r2SCAN+rVV10 predicts that bromine trifluoride (P2<sub>1</sub>2<sub>1</sub>2<sub>1</sub>) has a frequency of the strongest Raman line of 625 cm⁻¹, a scattering efficiency of the strongest Raman line above 50 cm⁻¹ of 357.6 10⁻⁹ per cm and steradian, a scattering efficiency of all the Raman lines above 50 cm⁻¹, longitudinal ones aside of 1385.7 10⁻⁹ per cm and steradian, a share of the strongest Raman line in the area of all above 50 cm⁻¹, longitudinal ones aside of 26 % and a highest vibration at Γ, without the longitudinal shift of 640 cm⁻¹.